{"formula": "C7H3CdNO4", "sg": "P2_1/c", "xc": "r²SCAN+rVV10", "occupation n_4d per Cd atom": 10, "normalized first moment of the occupied Cd 4d projected density of states about the VBM [eV]": -5.99, "occupation n_2p per C atom": 2.5, "normalized first moment of the occupied C 2p projected density of states about the VBM [eV]": -5.23, "occupation n_2p per O atom": 4.8, "normalized first moment of the occupied O 2p projected density of states about the VBM [eV]": -2.91}
{"formula": "CuNiTe2", "sg": "P-4m2", "xc": "r²SCAN+rVV10", "occupation n_3d per Cu atom": 9.7, "barycentre of the filled part of the Cu 3d band referenced to the Fermi energy [eV]": -3.26, "occupation n_3d per Ni atom": 8.9, "barycentre of the filled part of the Ni 3d band referenced to the Fermi energy [eV]": -1.76, "occupation n_5s per Te atom": 1.9, "barycentre of the filled part of the Te 5s band referenced to the Fermi energy [eV]": -11.63}
{"formula": "SrRhSi", "sg": "P4/nmm", "xc": "r²SCAN+rVV10", "occupation n_4d per Rh atom": 8.5, "barycentre of the filled part of the Rh 4d band referenced to the Fermi energy [eV]": -3.29, "occupation n_3p per Si atom": 3.1, "barycentre of the filled part of the Si 3p band referenced to the Fermi energy [eV]": -3.12}
{"formula": "C9H12N2O5", "sg": "P21", "xc": "r²SCAN+rVV10", "occupation n_2p per N atom": 3.9, "normalized first moment of the occupied N 2p projected density of states about the VBM [eV]": -6.00}
{"formula": "Bi2Cu2InO4Se2", "sg": "I4/mmm", "xc": "r²SCAN+rVV10", "occupation n_6s per Bi atom": 1.7, "barycentre of the filled part of the Bi 6s band referenced to the Fermi energy [eV]": -9.63, "occupation n_6p per Bi atom": 1.5, "barycentre of the filled part of the Bi 6p band referenced to the Fermi energy [eV]": -4.65, "occupation n_3d per Cu atom": 9.7, "barycentre of the filled part of the Cu 3d band referenced to the Fermi energy [eV]": -2.51}
{"formula": "CoRh14Pt", "sg": "Amm2", "xc": "DFT-r2SCAN", "occupation n_3d per Co atom": 7.5, "barycentre of the filled part of the Co 3d band referenced to the Fermi energy [eV]": -2.90, "occupation n_4d per Rh atom": 8.1, "barycentre of the filled part of the Rh 4d band referenced to the Fermi energy [eV]": -3.12, "occupation n_5d per Pt atom": 8.8, "barycentre of the filled part of the Pt 5d band referenced to the Fermi energy [eV]": -4.09}
{"formula": "CaTaIr", "sg": "P4/nmm", "xc": "DFT-r2SCAN", "occupation n_5d per Ta atom": 4.1, "barycentre of the filled part of the Ta 5d band referenced to the Fermi energy [eV]": -2.87, "occupation n_5d per Ir atom": 8.0, "barycentre of the filled part of the Ir 5d band referenced to the Fermi energy [eV]": -3.42}
{"formula": "CoNiAl2", "sg": "P4/mmm", "xc": "DFT-r2SCAN", "occupation n_3d per Co atom": 8.0, "barycentre of the filled part of the Co 3d band referenced to the Fermi energy [eV]": -2.12, "occupation n_3d per Ni atom": 8.9, "barycentre of the filled part of the Ni 3d band referenced to the Fermi energy [eV]": -2.52, "occupation n_3p per Al atom": 2.4, "barycentre of the filled part of the Al 3p band referenced to the Fermi energy [eV]": -4.46}
{"formula": "LiMnAs", "sg": "P4/nmm", "xc": "DFT-r2SCAN", "occupation n_3d per Mn atom": 5.5, "normalized first moment of the occupied Mn 3d projected density of states about the VBM [eV]": -3.08, "occupation n_4s per As atom": 1.7, "normalized first moment of the occupied As 4s projected density of states about the VBM [eV]": -10.89, "occupation n_4p per As atom": 4.6, "normalized first moment of the occupied As 4p projected density of states about the VBM [eV]": -2.71}
{"formula": "RbBiCu2F8", "sg": "I422", "xc": "r²SCAN+U", "occupation n_4p per Rb atom": 6.0, "normalized first moment of the occupied Rb 4p projected density of states about the VBM [eV]": -7.18, "occupation n_6s per Bi atom": 1.9, "normalized first moment of the occupied Bi 6s projected density of states about the VBM [eV]": -6.97, "occupation n_6p per Bi atom": 0.9, "normalized first moment of the occupied Bi 6p projected density of states about the VBM [eV]": -3.98}
{"formula": "Ta3Ru5", "sg": "Pbam", "xc": "DFT-r2SCAN", "occupation n_5d per Ta atom": 3.7, "barycentre of the filled part of the Ta 5d band referenced to the Fermi energy [eV]": -3.30, "occupation n_4d per Ru atom": 7.3, "barycentre of the filled part of the Ru 4d band referenced to the Fermi energy [eV]": -2.92}
{"formula": "Hf2Ni2InSb", "sg": "Pm", "xc": "DFT-r2SCAN", "occupation n_5p per In atom": 2.6, "normalized first moment of the occupied In 5p projected density of states about the VBM [eV]": -2.17, "occupation n_5s per Sb atom": 1.5, "normalized first moment of the occupied Sb 5s projected density of states about the VBM [eV]": -10.55, "occupation n_5p per Sb atom": 3.7, "normalized first moment of the occupied Sb 5p projected density of states about the VBM [eV]": -3.97}
{"formula": "Ag3Sb", "sg": "Pmmn", "xc": "DFT-r2SCAN", "occupation n_4d per Ag atom": 9.9, "barycentre of the filled part of the Ag 4d band referenced to the Fermi energy [eV]": -5.12, "occupation n_5s per Sb atom": 1.8, "barycentre of the filled part of the Sb 5s band referenced to the Fermi energy [eV]": -9.63, "occupation n_5p per Sb atom": 4.0, "barycentre of the filled part of the Sb 5p band referenced to the Fermi energy [eV]": -3.50}
{"formula": "Ba4SnAt4", "sg": "C2/m", "xc": "r²SCAN+rVV10", "occupation n_6p per At atom": 5.7, "normalized first moment of the occupied At 6p projected density of states about the VBM [eV]": -3.93}
{"formula": "Y4GaSbTe2", "sg": "P2/m", "xc": "r²SCAN+rVV10", "occupation n_4d per Y atom": 2.0, "barycentre of the filled part of the Y 4d band referenced to the Fermi energy [eV]": -2.52, "occupation n_4s per Ga atom": 1.2, "barycentre of the filled part of the Ga 4s band referenced to the Fermi energy [eV]": -5.84, "occupation n_4p per Ga atom": 2.6, "barycentre of the filled part of the Ga 4p band referenced to the Fermi energy [eV]": -0.97}
{"formula": "CaPdZn2Ga", "sg": "Imm2", "xc": "DFT-r2SCAN", "occupation n_4d per Pd atom": 9.5, "barycentre of the filled part of the Pd 4d band referenced to the Fermi energy [eV]": -3.18, "occupation n_3d per Zn atom": 10, "barycentre of the filled part of the Zn 3d band referenced to the Fermi energy [eV]": -7.48, "occupation n_4s per Ga atom": 1.5, "barycentre of the filled part of the Ga 4s band referenced to the Fermi energy [eV]": -6.53}